DFT results

orthorhombic Ti$_3$GaN [Cmcm] (temperature: 300) was studied in PET-OMAD, anharmonic (SCPH), static frequency at 300 K, on a structure that the potential relaxed and DFT didn't, where its lowest static optical phonon frequency at Γ (SCPH, ML potential, 300 K) equals 127 cm-1.